Calculations on Sr5S4Se (space group C2/m) with MACE-MPA-0 (machine-learned potential) yield a V/N of 28.5 Å3/atom.